ScPSe$_3$S (P$\bar{1}$)
functional: r²SCAN+rVV10
convex hull distance ΔE$_{hull}$: 1 meV per atom
cohesion energy: 4.08 eV per atom
calculated density: 3.96 g/cm^3

Rh$_2$K$_2$GeO$_6$ (C2/m)
functional: DFT (r2SCAN)
convex hull distance ΔE$_{hull}$: 0.0 meV per atom
cohesion energy: 4.54 eV per atom
calculated density: 5.19 g/cm^3

TiCsCl$_3$ (C2/m)
functional: r²SCAN+U+rVV10
convex hull distance ΔE$_{hull}$: 0.0 meV per atom
calculated density: 3.43 g/cm^3

Sr$_3$Te$_2$S (I4/mmm)
functional: r²SCAN+rVV10
convex hull distance ΔE$_{hull}$: 64 meV per atom
cohesion energy: 4.45 eV per atom
calculated density: 4.49 g/cm^3
ΔH$_f$ (incl. SOC): -2.121 eV per atom

C$_{10}$H$_{15}$NO$_3$ (P2$_1$)
functional: r²SCAN+rVV10
convex hull distance ΔE$_{hull}$: 148 meV per atom
cohesion energy: 4.63 eV per atom
calculated density: 1.49 g/cm^3

TaK$_3$Po$_4$ (I$\bar{4}$3m)
functional: r²SCAN+rVV10
remark: One compound that might be among its lowest competing phases, Ta21Po13 (structure by analogy, space group P6mm, with 136 atoms in its primitive cell), went uncalculated, so the energy above the hull may be too low
convex hull distance ΔE$_{hull}$: 19 meV per atom

NbAlSrO$_5$ (C2/c)
functional: DFT (r2SCAN)
convex hull distance ΔE$_{hull}$: 21 meV per atom
cohesion energy: 6.47 eV per atom
calculated density: 4.49 g/cm^3

Ba6BiP2Br3 (C2/m)
functional: r²SCAN+rVV10
convex hull distance ΔE$_{hull}$: 32 meV per atom
cohesion energy: 4.07 eV per atom
calculated density: 4.76 g/cm^3
ΔH$_f$ (incl. SOC): -1.784 eV per atom

AuSbSe$_3$ (C2/m)
functional: r²SCAN+rVV10
convex hull distance ΔE$_{hull}$: 58 meV per atom
cohesion energy: 3.07 eV per atom
calculated density: 6.85 g/cm^3
ΔH$_f$ (incl. SOC): -0.120 eV per atom

BaNa$_2$H$_4$ (Cmcm)
functional: r²SCAN+rVV10
convex hull distance ΔE$_{hull}$: 64 meV per atom
cohesion energy: 2.37 eV per atom
calculated density: 2.72 g/cm^3

PuNa2RbI6 (R3)
functional: r²SCAN+U
convex hull distance ΔE$_{hull}$: 26 meV per atom
calculated density: 4.29 g/cm^3

MnCdNa$_2$Cl$_6$ (R3)
functional: r²SCAN+U
convex hull distance ΔE$_{hull}$: 21 meV per atom
calculated density: 2.98 g/cm^3